DFT results

WC run on orthorhombic Ta2NaLiSe6 (Amm2) (remark: doubtful: it includes the strain energy of another functional's geometry) finished: energy of formation = -0.6 eV per atom
r²SCAN+rVV10 run on trigonal CdErTlCl6 (P-31c) finished: energy of formation = -1.9 eV per atom
r²SCAN run on MgV4Rh5 (P4/mmm) finished: energy of formation = -0.4 eV per atom
r²SCAN run on trigonal NbTaMgRa3O9 (P3m1) finished: energy of formation = -3.2 eV per atom
r²SCAN run on triclinic GaNi15CoY4Ca6Si3 (P-1) finished: energy of formation = -0.3 eV per atom
r²SCAN+U run on triclinic Ti2Fe4O9 (P1) finished: energy of formation = -2.3 eV per atom
r²SCAN run on monoclinic NH4YbP2O7 (P21/c) finished: energy of formation = -2.0 eV per atom
r²SCANh run on rhombohedral W16Sc15BiN48 (R3) finished: energy of formation = -1.0 eV per atom
PBEsol run on Pb2CdSnS4 (R3m) finished: energy of formation = -0.5 eV per atom
r²SCAN run on cubic Ni6MnAs (Fm-3m) finished: energy of formation = -0.1 eV per atom
HSE06 run on cubic ZrBaF6 (Fm-3m) finished: energy of formation = -4.0 eV per atom
r²SCAN+rVV10 run on Cd0.9Zn0.1Te (P63mc), randomly substituted solid solution finished: energy of formation = -0.5 eV per atom